DFT results

Calculations on tetragonal Ir2CuAl (space group P4/mmm) with mBEEF yield a cell volume (Z = 1) of 51.05 Å³ and a volume per atom of 12.76 Å³.

Calculations on monoclinic thulium hydroxide (space group Cc) with optB86b-vdW yield a unit cell volume of 260.4 Å³, a number of atoms in the cell of 28 and a volume per atom of 9.300 Å³.

With DFT-r2SCAN, we obtain for hexagonal Ti2CuAl3 (space group P63/mmc) (remark: doubtful) a cell volume (Z = 2) of 181.1 Å³.

With DFT (LDA), we obtain for tetragonal LiZn (space group P4/mmm) a volume of the conventional unit cell (2 atoms) of 26.29 Å³.

Calculations on orthorhombic Zr2TaVNb12 (space group Imm2) with DFT-PBEsol yield a cell volume V (32 atoms) of 566.8 Å³.

With rVV10, we obtain for monoclinic AsTe2 (space group C2/m) a conventional cell volume (Z = 8) of 779.5 Å³.

Calculations on orthorhombic CaPtZn3 (space group Cmcm) with DFT-r2SCAN yield a unit cell volume (20 atoms) of 371.5 Å³.

Calculations on tetragonal LiPt6Zn (space group P4/mmm) with DFT-r2SCAN yield a unit cell volume (Z = 1) of 116.2 Å³.